First-principles data

r²SCAN with HSE06 band edges predicts that a lithium substitutional on calcium (Li_Ca) in gittinsite (CaZrSi2O7) (remark: further charges may be stable) has a trap level Et − Ev (0/1−) of 1.49 eV and a trap depth Ec − Et (0/1−) of 5.11 eV.
DFT-HSE06 gives a lithium vacancy (V_Li) in α-spodumene (LiAlSi2O6) (remark: further charges may be stable) a trap level Et − Ev (0/1−) of 0.73 eV and a trap depth Ec − Et (0/1−) of 6.81 eV.